At the DFT (PBE) level, zinc selenate (ZnSeO4) [No. 62] shows a unit cell volume (Z = 4) of 318.1 Å³. At the hybrid DFT (HSE06) level, CsCd2GaSe4 [I-42m] shows a unit cell volume of 482.8 Å³ and a number of atoms in the cell of 16. At the PET-OMAD-S (machine-learned potential) level, TiCsO6Cl [No. 149] shows a unit cell volume of 136.7 Å³ and a number of atoms in the cell of 9. According to DFT (PBEsol), AlTi3Na9As8 [No. 5] has a unit cell volume (42 atoms) of 1024 Å³. At the DFT (PBEsol) level, LuCo2Ga2 [I4/mmm] shows a unit cell volume (Z = 2) of 153.0 Å³ and a volume per atom of 15.30 Å³. At the hybrid DFT (HSE06) level, AuIrMoV [No. 47] shows a volume of the conventional unit cell (4 atoms) of 58.35 Å³. According to r2SCAN+rVV10, Cs2ZrO3 [Cmcm] has a conventional cell volume (Z = 4) of 510.7 Å³. According to hybrid DFT (HSE06), ZnCu2GeO4 [No. 122] has a unit-cell volume (32 atoms) of 449.6 Å³. According to DFT (PBEsol), ZnGeN2 [P3m1] has a volume of the conventional unit cell of 46.20 Å³, a number of formula units Z of 1 and a volume per atom of 11.55 Å³. At the DFT (r2SCAN) level, InAuRa2O4 [No. 123] shows a unit cell volume of 152.6 Å³, a number of atoms in the cell of 8 and a volume per atom of 19.08 Å³. At the r2SCAN+rVV10 level, InVTiC [No. 186] shows a unit cell volume of 111.7 Å³ and a number of atoms in the cell of 8. According to HSEsol, lithium antimonide (Li3Sb) [No. 225] has a unit-cell volume of 272.0 Å³, a number of formula units Z of 4 and a volume per atom of 17.00 Å³.